Computed values

With AM05, we obtain for B1 zirconium nitride a unit cell volume of 94.19 Å³ and a number of atoms in the cell of 8.
Calculations on Hf4ZrN5 in Immm, #71 with rev-vdW-DF2 yield a unit cell volume of 232.6 Å³, a number of formula units Z of 2 and a volume per atom of 11.63 Å³.
With r²SCAN, we obtain for LuGaWO6 in P312, #149 a unit cell volume (9 atoms) of 106.3 Å³.
Calculations on 2H-tungsten disulfide in P6_3/mmc, #194 with r²SCAN+D3(BJ) yield a unit cell volume of 107.8 Å³, a number of atoms in the cell of 6 and a volume per atom of 17.97 Å³.
With PBEsol, we obtain for Bi4As3Se in Pm, #6 a unit cell volume (Z = 1) of 215.8 Å³.
Calculations on LaSbO4 in P21/c with r²SCAN+rVV10 yield a unit cell volume (24 atoms) of 348.7 Å³ and a volume per atom of 14.53 Å³.
With LDA, we obtain for HgS in Cmc21 a unit cell volume (Z = 4) of 201.1 Å³.
With r²SCAN+rVV10+SOC, we obtain for Mg4Pt2PdZn in R-3m, #166 a unit cell volume (hexagonal axes, 24 atoms) of 375.0 Å³.